PET-MAD-S 1.6 (machine-learned potential) run on ordered Si0.5Ge0.5 (space group Pmma) finished: cell volume V (4 atoms) = 85.58 Å³
r²SCAN run on Sr2Ru3O10 (space group C2/m) finished: cell volume V = 399.0 Å³, number of atoms in the cell = 30, volume per atom = 13.30 Å³
r2SCAN+rVV10 run on Ti2O3(SO4) (space group C2/m) finished: cell volume V = 442.0 Å³, number of atoms in the cell = 40, volume per atom = 11.05 Å³
WC run on VMnIrNi (space group Pmmm) (remark: doubtful) finished: cell volume V = 48.59 Å³, number of atoms in the cell = 4